Computed values

Q: What does vdW-DF-C09 give for MoWAl₆ (C2/m, No. 12)?
A: The net moment is 0.12 μB per formula unit.

Task: estimate the DFT-r2SCAN result for HfCr₂Al₄ (I4/mmm, No. 139).
Answer: net moment 0.00 μB per formula unit

Task: estimate the DFT-r2SCAN result for VMn₇C₂ (P4/mmm, No. 123).
Answer: net moment 8.85 μB per formula unit

Task: estimate the DFT-r2SCAN result for SmBiB2O6 (P-1) (remark: 4f moments left out).
Answer: net moment 0.00 μB per formula unit